Computed values

monoclinic Mo1 O7 Pt2 (P2<sub>1</sub>/c), temperature: 1600
functional: PET-MAD
difference between the largest and the smallest expansion along the cell's axes, from 300 K to 1600 K, in dynamics under a universal potential: 1.5 10⁻⁶/K